- Ba2As (I4/mmm): r2SCAN+rVV10 bulk modulus 27 GPa
- tungstic oxide (Pbcm): r2SCAN bulk modulus 156 GPa [experimental value: WO3 (P21/c): bulk modulus 27 GPa]
- Ba3SrSn2O6 (P-3m1): r2SCAN bulk modulus 62 GPa
- Ba3GeO (I4/mcm): r2SCAN+rVV10 bulk modulus 43 GPa
- Bi3FeO6 (Cmc2_1): r2SCAN+U bulk modulus 50 GPa